{"compound": "amorphous Hf62La22Si16 oxynitride with 19% N", "method": "r²SCAN with HSE06's shift", "remark": "a learned potential made the glass", "calculated optical band gap Eg from the Tauc plot [eV]": 3.986, "n at 633 nm": 2.128}
{"compound": "SiCaAlOxNy glass (Si:Ca:Al = 58:34:8, O:N = 68:32)", "method": "r²SCAN with HSE06's shift", "remark": "a learned potential made the glass", "calculated optical band gap Eg from the Tauc plot [eV]": 5.179, "n at 633 nm": 1.765}
{"compound": "Si0.71Li0.29O1.565 glass", "method": "r²SCAN with HSE06's shift", "remark": "a learned potential made the glass", "calculated optical band gap Eg from the Tauc plot [eV]": 6.991, "n at 633 nm": 1.526}
{"compound": "Si0.77K0.23O1.655 glass", "method": "r²SCAN with HSE06's shift", "remark": "a learned potential made the glass", "calculated optical band gap Eg from the Tauc plot [eV]": 6.457, "n at 633 nm": 1.478}
{"compound": "glassy (SnO2)0.729(Ga2O3)0.105(ZrO2)0.166", "method": "r²SCAN with HSE06's shift", "remark": "a learned potential made the glass", "calculated optical band gap Eg from the Tauc plot [eV]": 2.92, "n at 633 nm": 2.051}
{"compound": "Ta0.76Ba0.15Ge0.09O2.23 glass", "method": "r²SCAN with HSE06's shift", "remark": "a learned potential made the glass", "calculated optical band gap Eg from the Tauc plot [eV]": 4.825, "n at 633 nm": 2.018}
{"compound": "Al0.61Zr0.39O1.695 glass", "method": "r²SCAN with HSE06's shift", "remark": "a learned potential made the glass", "calculated optical band gap Eg from the Tauc plot [eV]": 5.426, "n at 633 nm": 1.913}
{"compound": "Hf0.9Ti0.1O2 glass", "method": "r²SCAN with HSE06's shift", "remark": "a learned potential made the glass", "calculated optical band gap Eg from the Tauc plot [eV]": 4.316, "n at 633 nm": 2.117}
{"compound": "Si0.76Te0.24O2 glass", "method": "r²SCAN with HSE06's shift", "remark": "a learned potential made the glass", "calculated optical band gap Eg from the Tauc plot [eV]": 4.138, "n at 633 nm": 1.625}
{"compound": "ZrHfAlOxNy glass (Zr:Hf:Al = 69:24:7, O:N = 50:50)", "method": "r²SCAN with HSE06's shift", "remark": "a learned potential made the glass", "calculated optical band gap Eg from the Tauc plot [eV]": 3.21, "n at 633 nm": 2.549}
{"compound": "amorphous Si56Ca27B11Al6 oxynitride with 46% N", "method": "r²SCAN with HSE06's shift", "remark": "a learned potential made the glass", "calculated optical band gap Eg from the Tauc plot [eV]": 5.120, "n at 633 nm": 1.790}
{"compound": "Ta0.76Nb0.24O2.5 glass", "method": "r²SCAN with HSE06's shift", "remark": "a learned potential made the glass", "calculated optical band gap Eg from the Tauc plot [eV]": 4.299, "n at 633 nm": 2.126}
{"compound": "SiBMgOxNy glass (Si:B:Mg = 55:31:14, O:N = 94:6)", "method": "r²SCAN with HSE06's shift", "remark": "a learned potential made the glass", "calculated optical band gap Eg from the Tauc plot [eV]": 6.559, "n at 633 nm": 1.516}
{"compound": "Nb0.31Hf0.3La0.26Y0.13O1.96 glass", "method": "r²SCAN with HSE06's shift", "remark": "a learned potential made the glass", "calculated optical band gap Eg from the Tauc plot [eV]": 4.712, "n at 633 nm": 2.094}
{"compound": "amorphous Ge32Te40Se28", "method": "r²SCAN with HSE06's shift", "remark": "a learned potential made the glass; this method failed a lab check: Tauc gap, between like materials", "calculated optical band gap Eg from the Tauc plot [eV]": 0.809}
{"compound": "amorphous Sn41In33Al26 oxide", "method": "r²SCAN with HSE06's shift", "remark": "a learned potential made the glass", "calculated optical band gap Eg from the Tauc plot [eV]": 2.727, "n at 633 nm": 1.993}
{"compound": "Ti0.58Nb0.19Al0.14La0.09O1.98 glass", "method": "r²SCAN with HSE06's shift", "remark": "a learned potential made the glass", "calculated optical band gap Eg from the Tauc plot [eV]": 4.161, "n at 633 nm": 2.273}
{"compound": "amorphous Al65Si35 oxide", "method": "r²SCAN with HSE06's shift", "remark": "a learned potential made the glass", "calculated optical band gap Eg from the Tauc plot [eV]": 5.981, "n at 633 nm": 1.612}
{"compound": "Ge0.38Sb0.26Se0.36 glass", "method": "r²SCAN with HSE06's shift", "remark": "a learned potential made the glass; this method failed a lab check: Tauc gap, between like materials", "calculated optical band gap Eg from the Tauc plot [eV]": 0.418}
{"compound": "Ge0.12Sb0.19Se0.69 glass", "method": "r²SCAN with HSE06's shift", "remark": "a learned potential made the glass; this method failed a lab check: Tauc gap, between like materials", "calculated optical band gap Eg from the Tauc plot [eV]": 1.504}
{"compound": "Ge0.46As0.17Te0.24Se0.13 glass", "method": "r²SCAN with HSE06's shift", "remark": "a learned potential made the glass; this method failed a lab check: Tauc gap, between like materials", "calculated optical band gap Eg from the Tauc plot [eV]": 0.486}
{"compound": "Ge0.11Te0.64S0.25 glass", "method": "r²SCAN with HSE06's shift", "remark": "a learned potential made the glass; this method failed a lab check: Tauc gap, between like materials", "calculated optical band gap Eg from the Tauc plot [eV]": 0.766}
{"compound": "Nb0.59Ta0.24Ge0.17O2.415 glass", "method": "r²SCAN with HSE06's shift", "remark": "a learned potential made the glass", "calculated optical band gap Eg from the Tauc plot [eV]": 4.255, "n at 633 nm": 2.113}
{"compound": "Ge0.34As0.35S0.31 glass", "method": "r²SCAN with HSE06's shift", "remark": "a learned potential made the glass; this method failed a lab check: Tauc gap, between like materials", "calculated optical band gap Eg from the Tauc plot [eV]": 0.852}